Computed values

Compound, Space group, Functional, Result
BiAsO4, "I41/a, tetragonal", r2SCAN meta-GGA, unit cell volume 303.8 Å³; number of atoms in the cell 24
HfWO5, "I4mm, tetragonal", PET-OMat-S (machine-learned potential), unit cell volume (Z = 2) 277.1 Å³
AlVSe4, "C2, monoclinic", DFT (PBEsol), unit cell volume (Z = 2) 302.2 Å³; volume per atom 25.18 Å³
ordered Pd3In0.5Ga0.5, "P4/mmm, tetragonal", r2SCAN meta-GGA, unit cell volume 122.6 Å³; number of atoms in the cell 8; volume per atom 15.33 Å³
double perovskite Bi2FeCrO6, -, r2SCAN meta-GGA, unit cell volume (hexagonal axes) 366.0 Å³; number of atoms in the cell 30
Ba2SiO4, I4/mmm, r2SCAN meta-GGA, unit cell volume (14 atoms) 195.7 Å³; volume per atom 13.98 Å³
Bi4MgTe7, "P-3m1, trigonal", r2SCAN+rVV10, unit cell volume 404.4 Å³; number of formula units Z 1; volume per atom 33.70 Å³
BaSbO2(OH)3, "P-1, triclinic", r2SCAN+rVV10, unit cell volume (Z = 2) 219.0 Å³
TlAgMgCdSe4, "I-4, tetragonal", r2SCAN meta-GGA, unit cell volume 453.8 Å³; number of atoms in the cell 16; volume per atom 28.36 Å³
Hg3Zn2Be5Te10, I-4, r2SCAN meta-GGA, unit cell volume 2164 Å³; number of formula units Z 4
SnSi5C2, "Amm2, orthorhombic", mBEEF, unit cell volume 250.2 Å³; number of formula units Z 2
ZrVNi2Ge4, "P4mm, tetragonal", r2SCAN meta-GGA, unit cell volume (Z = 1) 119.5 Å³